{"formula": "orthorhombic SrMgGe (strontium magnesium germanide)", "sg": "Pnma", "xc": "r²SCAN", "rms displacement at 298 K (Ge, a) [Å]": 0.093, "rms displacement at 298 K (Ge, b) [Å]": 0.086, "rms displacement at 298 K (Ge, c) [Å]": 0.101}